First-principles data

Q: What does r2SCAN give for a thin (001)-oriented layer of BaNiGe (about 8 Å thick (on the ordered crystal's own axes), with Si for the outermost Ge)?
A: The work function is 4.05 eV.

Task: estimate the r2SCAN result for the (100) facet of tetragonal ThAu2Si2 (space group I4/mmm, tetragonal) (4.3 Å film).
Answer: work function 4.22 eV